Calculated properties

Ho3Te2Se2 (C2/m) | r²SCAN+rVV10 (remark: 4f moments left out) | net moment 0.00 μB/formula unit
ScNiSn (P63mc) | r2SCAN meta-GGA | net moment 0.00 μB/formula unit
Fe2ZnSi (P4/mmm) | DFT-LDA (remark: another spin order may be lower) | net moment 1.27 μB/formula unit
NdRh2P2 (P4/nmm) | r2SCAN meta-GGA (remark: 4f moments left out) | net moment 0.00 μB/formula unit
intermetallic Li$_{5}$Pt$_{2}$ (P4/mbm) | r²SCAN+rVV10 | net moment 0.00 μB/formula unit
rubidium cerium neptunium sulfide (Rb$_{2}$CeNpS$_{4}$) (P2/m) | r²SCAN+rVV10 | net moment 0.00 μB/formula unit
thorium mercury carbide (Th$_{3}$HgC) (Pm-3m) | r2SCAN meta-GGA | net moment 0.00 μB/formula unit
spinel magnesium scandium selenide | r²SCAN+rVV10 | net moment 0.00 μB/formula unit
Rb4ZnFe2GeS8 (P2) | r2SCAN meta-GGA | net moment 6.00 μB/formula unit
Sc$_{2}$ZrSiP$_{2}$S$_{12}$ (P-1) | r²SCAN+rVV10 | net moment 0.00 μB/formula unit
intermetallic Cs$_{3}$K$_{3}$Pd$_{2}$Pt (P-62m) | DFT (PBE) | net moment 0.00 μB/formula unit
Cu$_{3}$WSbTe$_{3}$ (R3m) | r2SCAN meta-GGA | net moment 0.00 μB/formula unit